Computed values

Q: What does r²SCAN give for VCrLiF6 (R3)?
A: The magnetic moment is 6.00 μB per formula unit.

Task: estimate the r²SCAN+rVV10 result for B2 RhHf.
Answer: magnetic moment 0.00 μB per formula unit

Q: What does r²SCAN give for Hg2Sc6N3S2 (P-3m1)?
A: The magnetic moment is 0.00 μB per formula unit.

Task: estimate the r²SCAN result for La2YGaO6 (R-3).
Answer: magnetic moment 0.00 μB per formula unit